Calculated properties

Sb2TeO6 in Cmce was studied in r2SCAN (remark: doubtful: it relaxed to a cell whose proportions differ from the given one's by over 8%), where its unit cell volume (Z = 4) equals 495.1 Å³.
zinc-blende GaSb in F-43m was studied in r2SCAN, where its unit cell volume (8 atoms) equals 229.9 Å³.
Within r2SCAN, Pt15Zn13Al4 intermetallic in P4mm is found to have a cell volume V of 455.7 Å³ and a number of atoms in the cell of 32.
Sb2Se2Te in R3m was studied in r2SCAN+rVV10, where its cell volume V (hexagonal axes) equals 434.2 Å³, its number of atoms in the cell equals 15 and its volume per atom equals 28.95 Å³.
Pt4SiGe3 in Pm was studied in PET-OMat-S (machine-learned potential), where its unit cell volume equals 131.6 Å³ and its number of atoms in the cell equals 8.
LaZrBiO6 in P312 was studied in r2SCAN, where its unit cell volume (9 atoms) equals 137.2 Å³.
Within PET-OMat-S (machine-learned potential), the cadmium mercury selenide CdHgSe2 in P3m1 is found to have a unit cell volume (4 atoms) of 121.5 Å³ and a volume per atom of 30.38 Å³.
the cadmium telluride CdTe was studied in PBEsol, where its unit cell volume equals 273.2 Å³, its number of formula units Z equals 4 and its volume per atom equals 34.16 Å³.
the hafnium tin sulfide HfSn3S8 in P2 was studied in r2SCAN, where its cell volume (12 atoms) equals 267.3 Å³.
Within r2SCAN, AgMgZnGaS4 in I-4 is found to have a volume of the conventional unit cell of 340.6 Å³ and a number of atoms in the cell of 16.
Within MACE-MPA-0 (machine-learned potential), ScAlN2 in P3m1 is found to have a unit cell volume of 149.9 Å³ and a number of formula units Z of 3.
NbCF in P4/mmm was studied in r2SCAN, where its cell volume (Z = 1) equals 38.31 Å³ and its volume per atom equals 12.77 Å³.
CsMo6O16F5 in C2 was studied in HSE06+D3, where its cell volume V (Z = 2) equals 857.4 Å³ and its volume per atom equals 15.31 Å³.
Within r2SCAN, CsKGa2Pb2 in P4mm is found to have a volume of the unit cell of 211.5 Å³, a number of atoms in the cell of 6 and a volume per atom of 35.26 Å³.
C2H4O2 in Pna2_1 was studied in r2SCAN+D3(BJ), where its conventional cell volume equals 283.9 Å³ and its number of atoms in the cell equals 32.
SrCuPtGe2 in I-4m2 was studied in r2SCAN, where its conventional cell volume (10 atoms) equals 192.9 Å³ and its volume per atom equals 19.29 Å³.